HSE06 + SOC gives AuSiP [R3m] a undoped Seebeck coefficient (a, 900 K) of -465 μV/K and a undoped Seebeck coefficient (c, 900 K) of -246 μV/K.

r²SCAN predicts that Zr2WZn [P4/mmm] has a wavelength (dip in reflectance) of 520 nm and a reflectance (dip in reflectance) of 46 %.

r²SCAN+rVV10 predicts that NbTlRb<sub>2</sub>S<sub>4</sub> [I-4] has a nearest neighbours (Nb–S) of 2.28 Å, a nearest neighbours (Tl–S) of 3.00 Å and a nearest neighbours (Rb–S) of 3.19 Å.

r²SCAN+U predicts that U<sub>2</sub>Cs<sub>3</sub>SCl<sub>10</sub> [I4/mmm] has an electrons per atom (filled shells, Cs 5p) of 6.0, a band centre from the valence band top (filled shells, Cs 5p) of -7.76 eV, an electrons per atom (filled shells, U 6d) of 2.4, an electrons per atom (filled shells, U 5f) of 2.7, a band centre from the valence band top (filled shells, U 5f) of -1.69 eV and an electrons per atom (filled shells, S 3p) of 4.4.

r²SCAN+rVV10 gives NbS<sub>2</sub> [Cmcm] an energy above hull of 0.0 meV/atom and a density of 4.44 g/cm³. As measured, NbS2 (rhombohedral, R3m) has a density of 4.4 g/cm³ (298 K).

r²SCAN predicts that AcY<sub>2</sub>Na<sub>3</sub>S<sub>6</sub> [C2/m] has a volume of 24.3 Å³/atom.

r²SCAN+rVV10 gives a random alloy of Hg0.971Sr0.029Se [F-43m] a mean nearest neighbour distances (Hg–Se) of 2.66 Å and a mean nearest neighbour distances (Sr–Se) of 2.95 Å.

r²SCAN+rVV10 predicts that C3H7N11O2 [Cc] has an electrons per atom (filled shells, N 2p) of 3.2 and a band centre from the valence band top (filled shells, N 2p) of -5.33 eV.

r²SCAN with HSE06 band edges gives a Mg vacancy (V<sub>Mg</sub>) in Zn<sub>3</sub>MgO<sub>4</sub> [Cm] (remark: further charges may be stable) a transition level above valence band (-1/-2) of 1.80 eV and a transition level below conduction band (-1/-2) of 1.28 eV.

r²SCAN gives α-Ta<sub>5</sub>Si<sub>3</sub> [I4/mcm] (at a temperature of 300 K) (remark: metallic, and in good metals electrons carry most of the heat; the lattice part leaves out scattering by electrons, so may be too high) an electronic thermal conductivity by Wiedemann Franz at 300 K of 9.9 W/(m K), a lattice thermal conductivity within one 100 nm grain (a) of 6.0 W/(m K), a lattice thermal conductivity within one 100 nm grain (b) of 6.0 W/(m K) and a lattice thermal conductivity within one 100 nm grain (c) of 7.1 W/(m K).

HSE06 predicts that PtRuP<sub>6</sub> [Pn-3] has a calculated least direct gap of 0.10 eV.

GGA-PBEsol predicts that CoPt3Pd4 [C2/m] (on the lattice of CoPt3Ni4) has a net magnetic moment of 0.38 μB/atom.

r²SCAN predicts that Rh<sub>6</sub>La<sub>2</sub>As<sub>3</sub> [P-62m] has a resistivity times mean free path along worst axis of 79.2 ×10⁻¹⁶ Ω m² and a spin polarisation of current of 59 %.

r²SCAN gives YMoN3 [P21/m] a calculated least direct gap of 1.59 eV.

r²SCAN gives an O interstitial (O<sub>i</sub>) in Zr<sub>3</sub>Si [P4<sub>2</sub>/n] a binding energy of one added O atom of 5.01 eV, a volume that one added O atom takes up of 6.3 Å³ and a change of the cell's net moment with one O atom added of 0.00 μB.

r²SCAN+rVV10 gives NaHoCdCl6 [P-31c] a mean electron effective mass of 0.77 m_e.